Calculated properties

Sc3BSn (space group Pm-3m) was studied in PET-OMAD-S (machine-learned potential), where its conventional cell volume equals 97.43 Å³ and its number of formula units Z equals 1. Within PET-MAD-S 1.6 (machine-learned potential), Ti2MoC2Si (space group P-6m2) is found to have a unit cell volume (Z = 2) of 143.2 Å³. Within vdW-DF-cx, SnMnPd2 (space group Fm-3m) is found to have a unit cell volume (16 atoms) of 254.4 Å³. Within AM05, half-Heusler BiPdLa is found to have a conventional cell volume (12 atoms) of 320.9 Å³ and a volume per atom of 26.74 Å³.